Ag2AuSn4 in C2/m, #12
functional: r²SCAN
electrons per atom (filled shells, Ag 4d): 9.8
band centre from the Fermi level (filled shells, Ag 4d): -5.39 eV
electrons per atom (filled shells, Au 5d): 9.6
band centre from the Fermi level (filled shells, Au 5d): -5.32 eV
electrons per atom (filled shells, Sn 5s): 1.7
band centre from the Fermi level (filled shells, Sn 5s): -7.08 eV